Simulation summary

Crystal, Space group, Case, Method, Remark, Result, measured
Ga1 Pt5 Si1, No. 123, -, r2SCAN meta-GGA, -, CIELAB lightness 82; CIELAB a* 1; CIE b* -1; metric chroma C*ab 2, -
Au2 Cu3 In1, No. 187, -, DFT (PBEsol), -, lowest optical phonon frequency at Γ (imaginary shown as negative) 31.36 cm^-1, -
Ag5 F8 Pd1, No. 82, -, r2SCAN meta-GGA, -, Curie temperature 22 K; magnetic transition temperature (MFA) 28 K; paramagnetic Curie temperature θp 28 K; bandwidth of spin-wave excitations 22 meV; spin-wave stiffness constant D 83 meV Å²; exchange constant A 0.18 pJ/m, -
B4 V3, No. 71, -1% uniaxial strain along [100], r2SCAN meta-GGA, -, lowest optical phonon frequency at Γ (imaginary shown as negative) 252.1 cm^-1, -
F6 Ni1 Rb2, No. 225, -, r2SCAN+U, -, specific heat cv at 298 K 0.544 J/g·K, -
LiHSO4, P21/c, -, r2SCAN+rVV10, -, volume 11 Å3/atom, -
BaMg2S3, Immm, -, MS1, -, ΔEf -1.8 eV per atom, -
Cu1 Mo1 Ti1, No. 129, -, r2SCAN meta-GGA, -, DOS within ~0.4 eV of EF 0.522 states/eV per atom, -
Cr2 Pt8 Ta1, No. 71, -, r2SCAN meta-GGA, -, abs(m_spin) on Cr (SOC) 2.99 μB, -
Fr2 Pt1 Sb1, No. 38, -, r2SCAN+rVV10, -, abs(m_spin) on Pt (SOC) 0.20 μB, -
Hf3TaN, Pm-3m, -, r2SCAN meta-GGA, -, calculated bandgap 0.0 eV, -
Co1 O5 Sb1 Sr1, No. 15, -, r2SCAN+U, elastically unstable, ρ 5.39 g cm⁻³, -
Mo1 Sb2 Y6, No. 189, -, r2SCAN+rVV10, -, Fermi-level density of states 0.52 per eV per atom, -
Ca1 Sr1 Te2, No. 123, at 300 K, r2SCAN+rVV10, -, lattice thermal conductivity along the a axis within a single 100 nm grain 4.9 W/(m K); grain-interior phonon thermal conductivity parallel to b at 100 nm grain size 4.9 W/(m K); lattice contribution to the thermal conductivity along c within one grain of size 100 nm 4.6 W/(m K), -
Nb1 O8 V3, No. 38, -, r2SCAN+U, -, ρ 4.92 g cm⁻³; energy above the lowest-energy combination of other phases 7 meV atom⁻¹, -
"MoB(001) on Cu(100), lattice match 3", -, -, r2SCAN+rVV10, -, work of separation per unit area 3.97 J/m^2; minimum interfacial distance 2.07 Å; contact potential difference V_CPD 0.0149 eV, -
Co1 Mo1 Pt2, No. 25, spins up-up-down-down, AM05, -, total magnetic moment per atom 0.0 Bohr magnetons per atom, -
Ba4 Hf3 O12 Ti1, No. 38, -, r2SCAN meta-GGA, -, high-frequency dielectric constant ε∞ 4.48; ionic dielectric constant ε_ion 30.2; n 2.12; birefringence Δn 0.039; normal-incidence reflectance below the band gap 0.128; electronic polarizability αe 36.5 Å³ per formula unit, -
Ba8 Cu1 O24 W3 Y4, No. 139, -, HSE06 hybrid DFT, -, calculated bandgap 2.4 eV, -
Mo7 Ti1, No. 166, -, r2SCAN meta-GGA, -, (ρλ)_max (worst transport axis) 10.4 ×10⁻¹⁶ Ω m², -
RaPbCl4, P4/mmm, -, r2SCAN+rVV10, -, electron density-of-states effective mass 0.50 m_0; effective conduction band density of states (300 K) 8.9e+18 cm^-3; energy difference between the first and second conduction bands 1.65 eV; effective mass (holes) 1.6 m_0; DOS effective mass m*_DOS (holes) 2.5 m_0; effective density of states in the valence band at 300 K 1e+20 cm^-3, -
Ca3 F3 N1, No. 221, -, r2SCAN meta-GGA, -, ΔEf -3.1 eV per atom, -
Cs1 Sb1, No. 19, -, r2SCAN meta-GGA, -, non-SOC r2SCAN band gap 0.83 eV, band gap 0.8 eV
Al2 Cl1 F25 Sr10, No. 227, -, r2SCAN meta-GGA, -, average electron effective mass 0.51 m_0, -
Al1 In1 P2, No. 115, -, r2SCAN meta-GGA, -, Kurtz–Perry effective second-harmonic generation coefficient dKP 26.9 pm/V; maximum second-order NLO coefficient d for co-polarized fundamental and SH waves 36.8 pm/V; Miller's ratio 0.068 pm/V, -
Ti4Ta2Ga3C3, C2/c, -, r2SCAN meta-GGA, -, zz component of the Ta electric-field-gradient tensor in its principal axis system 9.71 ×10²¹ V/m²; EFG asymmetry parameter η at the Ta site 0.15; size of the Ta NMR quadrupolar coupling CQ 744 MHz; frequency of the uppermost Ta NQR line 159 MHz, -
LiInP2O7, P21, -, HSE06 hybrid DFT, -, calculated bandgap 6.2 eV, -
Mo2W2Ir2PtAg, Pmm2, 1 + 1 superlattice, r2SCAN meta-GGA, -, calculated bandgap 0.0 eV, -
Ge4 Mn4 Y3, No. 71, -, r2SCAN meta-GGA, -, Y 4d partial density of states at the Fermi level per eV per Y atom 0.73; Mn 3d partial density of states at the Fermi level per eV per Mn atom 0.64; Ge 4s partial density of states at the Fermi level per eV per Ge atom 0.013; Ge 4p partial density of states at the Fermi level per eV per Ge atom 0.15, -
Fe3 Ir1 Y2, No. 194, 193Ir Mössbauer effect, r2SCAN meta-GGA, -, Ir isomer shift relative to Ir metal 1.53 mm/s, -
ZrGeTeSe3, Cmc21, -, r2SCAN+rVV10, -, zz component of the Zr electric-field-gradient tensor in its principal axis system -3.22 ×10²¹ V/m²; EFG asymmetry parameter η at the Zr site 0.26; size of the Zr NMR quadrupolar coupling CQ 13.7 MHz; frequency of the uppermost Zr NQR line 4.06 MHz; zz component of the Ge electric-field-gradient tensor in its principal axis system -12.7 ×10²¹ V/m²; EFG asymmetry parameter η at the Ge site 0.19, -
Na4TiO4, P-1, (101) surface, r2SCAN meta-GGA, -, specific surface energy 0.6 J/m^2, -